Calculated properties

WC gives AuC4CuRb2 in Pmmm a theoretical energy gap of 1.64 eV.
DFT-HSE06 predicts that PuSi in Pnma has a theoretical energy gap of 0.00 eV.
DFT-HSE06 gives Cu3O6Sc in Cmmm a theoretical energy gap of 1.81 eV.
DFT-HSE06 predicts that CsRb3Bi2O5 in Cm has a theoretical energy gap of 4.01 eV.
DFT-HSE06 gives As2NbRh in Pnma a theoretical energy gap of 0.00 eV.
DFT-HSE06 gives Sr2ZnO2IBr in I4mm a theoretical energy gap of 3.16 eV.
DFT-HSE06 gives NaCl-type BaSe a theoretical energy gap of 2.86 eV. Experiment gives BaSe (Fm-3m) a band gap of 3.42 eV (NaCl type, single crystal, 2 K, indirect, X conduction band to Γ valence band).
r²SCAN-L predicts that LiO2 in Pa-3 (at 5 GPa) has a theoretical energy gap of 0.00 eV.